Calculated properties

r²SCAN predicts that YMnAsO (P4/nmm) has a volume of the unit cell (8 atoms) of 137.5 Å³.